{"compound": "Fe2Al", "space_group": "I4/mmm, #139", "method": "PET-OMat-S (machine-learned potential)", "unit cell volume (Z = 2) [Å³]": 72.37}
{"compound": "InAl3As2P2", "space_group": "P3m1, #156", "method": "r2SCAN meta-GGA", "unit cell volume [Å³]": 183.7, "number of formula units Z": 1, "volume per atom [Å³]": 22.96}